According to HSE, 4H polytype of InAs has a theoretical band gap of 0.5 eV. As measured, InAs (phase not stated) has a band gap of 0.36 eV (direct, approximate value).

According to LDA, HfZr2N4 [Cm] (remark: doubtful: it includes the strain energy of another functional's geometry) has a formation energy of -1.9 eV/atom.

According to r²SCAN+rVV10, Hg₂LiBr₅ [P1, no. 1] has a formation energy of -0.8 eV/atom.

According to r²SCAN+SOC, Ni₃PtBa₂ [R-3m, no. 166] has a density of states within about 0.2 eV of the Fermi level of 0.470 states/eV per atom.

At the r²SCAN+rVV10 level, CsNa3Sr4Cl12 [Im-3] shows an electrons per atom (filled shells, Cs 5p) of 6.0, a band centre from the valence band top (filled shells, Cs 5p) of -5.75 eV, an electrons per atom (filled shells, Cl 3p) of 5.8 and a band centre from the valence band top (filled shells, Cl 3p) of -0.77 eV.

At the r²SCAN level, GaSe₂H [Pna2₁, no. 33] shows an electron density of states mass of 0.40 m_e, an effective density of conduction states at 300 K of 6.4e+18 per cm³, a distance to the next conduction band of 0.00 eV, a hole mass of 0.95 m_e, a hole density of states mass of 1.3 m_e and an effective density of valence states at 300 K of 3.8e+19 per cm³.

At the r²SCAN level, FrLiCdTeSe [C2221] shows a formation energy of -1.1 eV/atom.

According to r²SCAN+rVV10, neutral Ta on the Hf site (TaHf) (next to 6 Te) in TaHf₂Se₃Te₃ [P3m1, no. 156] (periodic cell with 36 atoms) has a density of states within about 0.4 eV of the Fermi level of 0.364 states/eV per atom.